Computed values

When K₂HgSnSe₄ [I-42m, no. 121] is calculated with DFT-r2SCAN, the refractive indices for light polarised (across c) is 2.268 and the refractive indices for light polarised (along c) is 2.748. When La₄CAs [C2/c, no. 15] is calculated with DFT-r2SCAN, the mean Bader charge (La) is 0.98 e, the mean Bader charge (C) is -2.02 e and the mean Bader charge (As) is -1.89 e. When Y₃Pd₅ [Cmcm, no. 63] is calculated with DFT-r2SCAN, the superconducting temperature at other mu star (0.10) is 0.00 K and the superconducting temperature at other mu star (0.16) is 0.00 K. When Mo2Rh5Pt5 [C2/m] is calculated with DFT-r2SCAN, the bulk modulus is 280 GPa. When MgGa₂GeN₄ [I-42m, no. 121] is calculated with DFT-r2SCAN, the lowest optical phonon at the zone centre (negative if imaginary) is 208.1 cm⁻¹. When Nb₂Rh₃Ir₃ [Pmmm, no. 47] is calculated with DFT-r2SCAN, the interband ε2 (0.5 eV) is 20, the interband ε2 (0.75 eV) is 24, the interband ε2 (1 eV) is 38, the interband ε2 (1.25 eV) is 42, the interband ε2 (1.5 eV) is 32 and the interband ε2 (2 eV) is 49. We ran DFT-r2SCAN on ErCo2Si2 [I4/mmm] and found that its field gradient Vzz (Co) is -3.56 ×10²¹ V/m², its field gradient's asymmetry (Co) is 0.00, its quadrupole coupling size (Co) is 36.2 MHz, its highest NQR line (Co) is 7.76 MHz, its field gradient Vzz (Si) is 1.84 ×10²¹ V/m² and its field gradient's asymmetry (Si) is 0.00. We ran DFT-r2SCAN on LiThRhGe₂ [I-4m2, no. 119] and found that its computed band gap with spin-orbit coupling is 0.00 eV. We ran DFT-r2SCAN on SrCa₃Au [P2₁/m, no. 11] and found that its interband ε2 (0.5 eV) is 77, its interband ε2 (0.75 eV) is 44, its interband ε2 (1 eV) is 24, its interband ε2 (1.25 eV) is 16, its interband ε2 (1.5 eV) is 11 and its interband ε2 (2 eV) is 5.5. When Ba₇Cr(BO₃)₆ [P-1, no. 2] is calculated with DFT-HSE06, the sizes of the largest moments within atomic spheres (Cr) is 1.77 μB. We ran r2SCAN+rVV10 on K₂AuSb [Cmcm, no. 63] and found that its electrons per atom (filled shells, Sb 5p) is 4.4 and its band centre from the valence band top (filled shells, Sb 5p) is -1.41 eV. When MgPt₂Au [I4/mmm, no. 139] is calculated with DFT-r2SCAN, the electrons per atom (filled shells, Pt 5d) is 9.2, the band centre from the Fermi level (filled shells, Pt 5d) is -2.71 eV, the electrons per atom (filled shells, Au 5d) is 9.7 and the band centre from the Fermi level (filled shells, Au 5d) is -4.50 eV.